When ScIrSb (#62) is calculated with r2SCAN, the principal EFG component Vzz at the Sc site is -0.28 ×10²¹ V/m², the scandium electric field gradient (EFG) asymmetry parameter is 0.25, the abs(CQ) for Sc is 1.50 MHz, the highest-frequency Sc NQR line is 0.320 MHz, the principal EFG component Vzz at the Sb site is 8.66 ×10²¹ V/m² and the antimony electric field gradient (EFG) asymmetry parameter is 0.31.

We ran r2SCAN on Li₂AcAlO₄ (#121) and found that its principal EFG component Vzz at the Li site is 0.35 ×10²¹ V/m², its lithium electric field gradient (EFG) asymmetry parameter is 0.00, its abs(CQ) for Li is 0.342 MHz, its highest-frequency Li NQR line is 0.171 MHz, its principal EFG component Vzz at the Al site is -0.141 ×10²¹ V/m² and its aluminum electric field gradient (EFG) asymmetry parameter is 0.00.

When C₄₀H₂₈MnN₂O₆ (#2) is calculated with r2SCAN+rVV10, the principal EFG component Vzz at the N site is -8.11 ×10²¹ V/m², the nitrogen electric field gradient (EFG) asymmetry parameter is 0.26, the abs(CQ) for N is 4.01 MHz, the highest-frequency N NQR line is 3.27 MHz, the principal EFG component Vzz at the Mn site is -5.75 ×10²¹ V/m² and the manganese electric field gradient (EFG) asymmetry parameter is 0.27.

We ran r2SCAN on Li₂TlF₅ (#63) and found that its principal EFG component Vzz at the Li site is -0.039 ×10²¹ V/m², its lithium electric field gradient (EFG) asymmetry parameter is 0.57, its abs(CQ) for Li is 0.038 MHz, its highest-frequency Li NQR line is 0.020 MHz, its principal EFG component Vzz at the Tl site is 21.4 ×10²¹ V/m² and its thallium electric field gradient (EFG) asymmetry parameter is 0.65.

When V2Fe2Co (Cmcm) is calculated with r2SCAN, the principal EFG component Vzz at the Co site is -1.21 ×10²¹ V/m², the cobalt electric field gradient (EFG) asymmetry parameter is 0.55, the abs(CQ) for Co is 12.3 MHz and the highest-frequency Co NQR line is 2.55 MHz.

When C₃₈H₃₀CuN₄O₄ (#2) is calculated with r2SCAN+rVV10, the principal EFG component Vzz at the Cu site is 4.23 ×10²¹ V/m², the copper electric field gradient (EFG) asymmetry parameter is 0.82, the abs(CQ) for Cu is 22.5 MHz and the highest-frequency Cu NQR line is 12.4 MHz.

We ran r2SCAN+rVV10 on Ag₂BeSnSe₄ (#82) and found that its principal EFG component Vzz at the Se site is 26.3 ×10²¹ V/m² and its selenium electric field gradient (EFG) asymmetry parameter is 0.29.

We ran r2SCAN on NbMnGe (#62) and found that its principal EFG component Vzz at the Nb site is -2.19 ×10²¹ V/m², its niobium electric field gradient (EFG) asymmetry parameter is 0.72, its abs(CQ) for Nb is 17.0 MHz, its highest-frequency Nb NQR line is 2.71 MHz, its principal EFG component Vzz at the Mn site is 1.79 ×10²¹ V/m² and its manganese electric field gradient (EFG) asymmetry parameter is 0.42.

When BaPb₂(CO₃)₂F₂ (#166) is calculated with r2SCAN+rVV10, the principal EFG component Vzz at the Ba site is -7.15 ×10²¹ V/m², the barium electric field gradient (EFG) asymmetry parameter is 0.00, the abs(CQ) for Ba is 40.8 MHz, the highest-frequency Ba NQR line is 20.4 MHz, the principal EFG component Vzz at the Pb site is -19.3 ×10²¹ V/m² and the lead electric field gradient (EFG) asymmetry parameter is 0.00.

When AlCrWO₆ (#163) is calculated with r2SCAN+U, the principal EFG component Vzz at the Al site is 0.104 ×10²¹ V/m², the aluminum electric field gradient (EFG) asymmetry parameter is 0.00, the abs(CQ) for Al is 0.369 MHz, the highest-frequency Al NQR line is 0.111 MHz, the principal EFG component Vzz at the Cr site is 0.196 ×10²¹ V/m² and the chromium electric field gradient (EFG) asymmetry parameter is 0.13.

We ran r2SCAN+rVV10 on In₃Te (#44) and found that its principal EFG component Vzz at the Te site is -8.40 ×10²¹ V/m² and its tellurium electric field gradient (EFG) asymmetry parameter is 0.33.

When YZr₃ (#194) is calculated with r2SCAN, the principal EFG component Vzz at the Y site is 6.31 ×10²¹ V/m², the yttrium electric field gradient (EFG) asymmetry parameter is 0.00, the principal EFG component Vzz at the Zr site is 5.18 ×10²¹ V/m², the zirconium electric field gradient (EFG) asymmetry parameter is 0.44, the abs(CQ) for Zr is 22.1 MHz and the highest-frequency Zr NQR line is 6.39 MHz.

When RbTlAs2O6 (C2/c) is calculated with r2SCAN, the principal EFG component Vzz at the As site is -19.6 ×10²¹ V/m², the arsenic electric field gradient (EFG) asymmetry parameter is 0.47, the abs(CQ) for As is 147 MHz and the highest-frequency As NQR line is 76.4 MHz.

When NaPbYBr₆ (#163) is calculated with r2SCAN+rVV10, the principal EFG component Vzz at the Na site is 0.049 ×10²¹ V/m², the sodium electric field gradient (EFG) asymmetry parameter is 0.00, the abs(CQ) for Na is 0.124 MHz, the highest-frequency Na NQR line is 0.062 MHz, the principal EFG component Vzz at the Pb site is 1.47 ×10²¹ V/m² and the lead electric field gradient (EFG) asymmetry parameter is 0.00.

When Mg₃PdAg₂ (#123) is calculated with r2SCAN, the principal EFG component Vzz at the Pd site is 1.03 ×10²¹ V/m², the palladium electric field gradient (EFG) asymmetry parameter is 0.00, the abs(CQ) for Pd is 16.5 MHz and the highest-frequency Pd NQR line is 4.95 MHz.

When ZrZn₂ (#191) is calculated with r2SCAN, the principal EFG component Vzz at the Zr site is -11.9 ×10²¹ V/m², the zirconium electric field gradient (EFG) asymmetry parameter is 0.00, the abs(CQ) for Zr is 50.7 MHz, the highest-frequency Zr NQR line is 15.2 MHz, the principal EFG component Vzz at the Zn site is 5.42 ×10²¹ V/m² and the zinc electric field gradient (EFG) asymmetry parameter is 0.00.

We ran r2SCAN on MgHf2Au6 (C2/m) and found that its principal EFG component Vzz at the Mg site is 0.24 ×10²¹ V/m², its magnesium electric field gradient (EFG) asymmetry parameter is 0.31, its abs(CQ) for Mg is 1.16 MHz, its highest-frequency Mg NQR line is 0.341 MHz, its principal EFG component Vzz at the Hf site is -5.98 ×10²¹ V/m² and its hafnium electric field gradient (EFG) asymmetry parameter is 0.78.

We ran r2SCAN on Li6CuF12 (R-3) and found that its principal EFG component Vzz at the Li site is -0.12 ×10²¹ V/m², its lithium electric field gradient (EFG) asymmetry parameter is 0.61, its abs(CQ) for Li is 0.117 MHz, its highest-frequency Li NQR line is 0.062 MHz, its principal EFG component Vzz at the Cu site is 0.11 ×10²¹ V/m² and its copper electric field gradient (EFG) asymmetry parameter is 0.00.

We ran r2SCAN on Mg₃CoAl₃Ge₂ (#189) and found that its principal EFG component Vzz at the Ge site is 5.69 ×10²¹ V/m², its germanium electric field gradient (EFG) asymmetry parameter is 0.00, its abs(CQ) for Ge is 27.0 MHz and its highest-frequency Ge NQR line is 4.50 MHz.

When Zn₂TiF₈ (#12) is calculated with r2SCAN, the principal EFG component Vzz at the Zn site is -3.47 ×10²¹ V/m², the zinc electric field gradient (EFG) asymmetry parameter is 0.57, the abs(CQ) for Zn is 10.2 MHz, the highest-frequency Zn NQR line is 2.90 MHz, the principal EFG component Vzz at the Ti site is 2.97 ×10²¹ V/m² and the titanium electric field gradient (EFG) asymmetry parameter is 0.03.

When V₃SBr₇ (#8) is calculated with r2SCAN+U+rVV10, the principal EFG component Vzz at the S site is -1.09 ×10²¹ V/m², the sulfur electric field gradient (EFG) asymmetry parameter is 0.43, the abs(CQ) for S is 1.83 MHz and the highest-frequency S NQR line is 0.941 MHz.

We ran r2SCAN+rVV10 on C₇H₈BrCuNO (#2) and found that its principal EFG component Vzz at the N site is -5.18 ×10²¹ V/m², its nitrogen electric field gradient (EFG) asymmetry parameter is 0.00, its abs(CQ) for N is 2.56 MHz, its highest-frequency N NQR line is 1.92 MHz, its principal EFG component Vzz at the Cu site is -4.65 ×10²¹ V/m² and its copper electric field gradient (EFG) asymmetry parameter is 0.30.

We ran r2SCAN on Ca2Zn3In (Cm) and found that its principal EFG component Vzz at the In site is 7.30 ×10²¹ V/m², its indium electric field gradient (EFG) asymmetry parameter is 0.19, its abs(CQ) for In is 136 MHz and its highest-frequency In NQR line is 22.6 MHz.

We ran r2SCAN+U on KBaMnO₄ (#62) and found that its principal EFG component Vzz at the K site is 0.90 ×10²¹ V/m², its potassium electric field gradient (EFG) asymmetry parameter is 0.60, its abs(CQ) for K is 1.31 MHz, its highest-frequency K NQR line is 0.693 MHz, its principal EFG component Vzz at the Ba site is -10.3 ×10²¹ V/m² and its barium electric field gradient (EFG) asymmetry parameter is 0.73.

When Pd5AgBi (P4/mmm) is calculated with r2SCAN, the principal EFG component Vzz at the Ag site is 0.13 ×10²¹ V/m², the silver electric field gradient (EFG) asymmetry parameter is 0.00, the principal EFG component Vzz at the Bi site is -26.9 ×10²¹ V/m², the bismuth electric field gradient (EFG) asymmetry parameter is 0.00, the abs(CQ) for Bi is 275 MHz and the highest-frequency Bi NQR line is 45.8 MHz.

When orthorhombic GdVO₃ is calculated with r2SCAN+U, the principal EFG component Vzz at the Gd site is -13.9 ×10²¹ V/m², the gadolinium electric field gradient (EFG) asymmetry parameter is 0.03, the abs(CQ) for Gd is 426 MHz, the highest-frequency Gd NQR line is 213 MHz, the principal EFG component Vzz at the V site is -6.29 ×10²¹ V/m² and the vanadium electric field gradient (EFG) asymmetry parameter is 0.24.

We ran r2SCAN+rVV10 on SrMg₃I₈ (#166) and found that its principal EFG component Vzz at the Sr site is 1.10 ×10²¹ V/m², its strontium electric field gradient (EFG) asymmetry parameter is 0.00, its abs(CQ) for Sr is 8.08 MHz, its highest-frequency Sr NQR line is 1.35 MHz, its principal EFG component Vzz at the Mg site is -0.26 ×10²¹ V/m² and its magnesium electric field gradient (EFG) asymmetry parameter is 0.71.

We ran r2SCAN+rVV10 on K2UZr2Se6 (C2/m) and found that its principal EFG component Vzz at the K site is -1.63 ×10²¹ V/m², its potassium electric field gradient (EFG) asymmetry parameter is 0.15, its abs(CQ) for K is 2.38 MHz, its highest-frequency K NQR line is 1.19 MHz, its principal EFG component Vzz at the Zr site is -1.75 ×10²¹ V/m² and its zirconium electric field gradient (EFG) asymmetry parameter is 0.06.

We ran r2SCAN on Cu2InBS4 (I-4) and found that its principal EFG component Vzz at the In site is -3.82 ×10²¹ V/m², its indium electric field gradient (EFG) asymmetry parameter is 0.00, its abs(CQ) for In is 71.3 MHz, its highest-frequency In NQR line is 11.9 MHz, its principal EFG component Vzz at the B site is 0.01 ×10²¹ V/m² and its boron electric field gradient (EFG) asymmetry parameter is 0.00.

When Y₃Mg₃PdPtCu (#174) is calculated with r2SCAN, the principal EFG component Vzz at the Pd site is 7.74 ×10²¹ V/m², the palladium electric field gradient (EFG) asymmetry parameter is 0.00, the abs(CQ) for Pd is 124 MHz, the highest-frequency Pd NQR line is 37.1 MHz, the principal EFG component Vzz at the Cu site is 0.56 ×10²¹ V/m² and the copper electric field gradient (EFG) asymmetry parameter is 0.00.

When Cu₂TaF₈ (#164) is calculated with r2SCAN+U, the principal EFG component Vzz at the Cu site is 8.29 ×10²¹ V/m², the copper electric field gradient (EFG) asymmetry parameter is 0.00, the abs(CQ) for Cu is 44.1 MHz, the highest-frequency Cu NQR line is 22.0 MHz, the principal EFG component Vzz at the Ta site is 23.3 ×10²¹ V/m² and the tantalum electric field gradient (EFG) asymmetry parameter is 0.00.

We ran r2SCAN on NbPd₅Zn (#123) and found that its principal EFG component Vzz at the Nb site is -2.57 ×10²¹ V/m², its niobium electric field gradient (EFG) asymmetry parameter is 0.00, its abs(CQ) for Nb is 19.9 MHz, its highest-frequency Nb NQR line is 3.32 MHz, its principal EFG component Vzz at the Zn site is -1.42 ×10²¹ V/m² and its zinc electric field gradient (EFG) asymmetry parameter is 0.00.